{"formula": "SnBe₂As₃", "sg": "Cc, monoclinic", "xc": "DFT (r2SCAN)", "energy above hull (E_hull) [meV/atom]": 87, "cohesive energy E_c [eV atom⁻¹]": 3.39, "D(E_F) [per eV per atom]": 0.33, "bare Sommerfeld coefficient [mJ/(mol K²)]": 4.62, "crystal density [g/cc]": 4.92, "formation energy E_f calculated with spin–orbit coupling (SOC) [eV atom⁻¹]": -0.149}
{"formula": "V₂NbO₇", "sg": "Pa3̄, cubic", "xc": "DFT (r2SCAN)", "energy above hull (E_hull) [meV/atom]": 34, "cohesive energy E_c [eV atom⁻¹]": 6.23, "D(E_F) [per eV per atom]": 0.36, "bare Sommerfeld coefficient [mJ/(mol K²)]": 8.6, "crystal density [g/cc]": 3.05}